DFT results

triclinic CuNi2Mn3(PO4)6 in P1 was studied in r²SCAN+U, where its first-neighbor distance r(P–O) equals 1.48 Å, its first-neighbor distance r(Mn–O) equals 1.81 Å, its first-neighbor distance r(Cu–O) equals 1.90 Å and its first-neighbor distance r(Ni–O) equals 2.04 Å.

RuRh2PtGa4 in R-3m was studied in r²SCAN, where its first-neighbor distance r(Ru–Ga) equals 2.55 Å, its first-neighbor distance r(Rh–Ga) equals 2.57 Å and its first-neighbor distance r(Pt–Ga) equals 2.64 Å.